{"formula": "lanthanum titanium trioxide", "sg": "R3̄c", "xc": "r²SCAN+U", "formation energy [eV/atom]": -3.56}
{"formula": "CoRu₆", "sg": "R3̄m", "xc": "r2SCAN", "remark": "doubtful: it includes the strain energy of another functional's geometry", "formation energy [eV/atom]": 0.17}